HSE06 with independent particles, at long wavelengths run on La₃YO₆ (space group Ia-3) finished: Δn(ω→0) (IPA on HSE06 bands) = 0.000, zero-frequency refractive index n(0) from HSE06 bands in the IPA = 1.90
HSE06 with independent particles, at long wavelengths run on Rb₂NaMoCl₆ (space group Fm-3m) finished: Δn(ω→0) (IPA on HSE06 bands) = 0.002, zero-frequency refractive index n(0) from HSE06 bands in the IPA = 1.70